Computed values

Calculations on Nb3Pd (Pm-3n) with isotropic Eliashberg theory in PBEsol yield a superconducting T_c within the isotropic approximation to Eliashberg theory of 20.9 K.
Calculations on Sc8C2N3 (C2/m) with isotropic Eliashberg theory in PBEsol yield a superconducting T_c within the isotropic approximation to Eliashberg theory of 0.0 K.
Calculations on Dy3CuO (Cmcm) with isotropic Eliashberg theory in r2SCAN yield a superconducting T_c within the isotropic approximation to Eliashberg theory of 0.3 K.